| Formula | Symmetry | Case | Theory | Remark | Result |
|---|---|---|---|---|---|
| Ti2Nb4C3Sb3 | C2/c | - | r²SCAN | - | mean Bader basin volume (Ti) 9.6 Å³; mean Bader basin volume (Nb) 13.5 Å³; mean Bader basin volume (C) 12.8 Å³; mean Bader basin volume (Sb) 25.4 Å³ |
| Ra3In2MoO9 | P-3m1 | - | r²SCAN | - | electron mass (in the ab plane) 1.7 m_e |
| YScMg4 | C2/m | - | r²SCAN | - | energy above hull 41 meV/atom; cohesive energy 2.54 eV/atom; density 2.61 g/cm³ |
| CaMgRhIn3 | Pmma | - | r²SCAN | - | nearest neighbours (Mg–Rh) 2.65 Å; nearest neighbours (Rh–In) 2.77 Å; nearest neighbours (Ca–Rh) 3.05 Å |
| C12H19NNiSi | P-1 | - | HSE06 | - | calculated least direct gap 3.82 eV; calculated band gap with spin-orbit coupling 3.76 eV |
| Ca4MgSn3 | I4/mcm | - | r²SCAN | - | elastic constant (C11) 71.4 GPa; elastic constant (C12) 33.4 GPa; elastic constant (C13) 22.5 GPa; elastic constant (C33) 59.8 GPa; elastic constant (C44) 14.2 GPa; elastic constant (C66) 31.8 GPa |
| Sc2Rh2In | Immm | - | r²SCAN | - | wavelength (dip in reflectance) 660 nm; reflectance (dip in reflectance) 43 % |
| MgSc2O4 | Fd-3m | - | r²SCAN | - | net magnetic moment 0.00 μB/atom |
| Sr2GaNbO6 | I4/m | La_Sr center | r2SCAN with HSE06 band edges | further charges may be stable | zero phonon line (hole capture at charge 0) 4.23 eV; relaxation energy (hole capture at charge 0) 0.87 eV; mean phonon energy (hole capture at charge 0) 79 meV; lower bound on the Huang Rhys factor (hole capture at charge 0) 11.0; classical barrier to nonradiative capture (hole capture at charge 0) 3.26 eV; emission peak if radiative (hole capture at charge 0) 3.36 eV |
| AgNi(SO4)2 | P-1 | (001) surface plane, terminated by a half-occupied layer of Ag, with O beneath, from the bulk band edges | r²SCAN | - | surface ionization energy 6.44 eV |
| RbUWO6 | Imma | - | r2SCAN+U | - | net magnetic moment 0.00 μB/atom |
| trigonal BaMg2Bi2(10-11)/orthorhombic BaTiO3(010) interface | - | - | r2SCAN+rVV10 | - | work of separation 0.960 J/m²; shortest distance across 1.92 Å; interface dipole 0.0626 eV |
| MgZnS2 | Pmc2_1 | Al_Mg center | DD-RSH-CAM | further charges may be stable | transition level above valence band (+1/-1) 4.62 eV; transition level below conduction band (+1/-1) 0.18 eV |
| TiNi2Si3 | I4/mmm | - | r²SCAN | - | unscreened plasma energy of free electrons 3.29 eV; least unscreened plasma energy over polarisations 2.09 eV; lowest plasmon 19.34 eV; sunlight absorbed by an opaque piece 45 %; daylight through a 10 nm film 20 %; width of hyperbolic range 0.00 eV |
| Ce2PaO6 | P-3m1 | - | r²SCAN | - | magnetisation 0.095 T; spin polarisation at Fermi level 100 % |
| AgMnF6 | I4/mmm | - | r2SCAN+U | - | density 3.62 g/cm³ |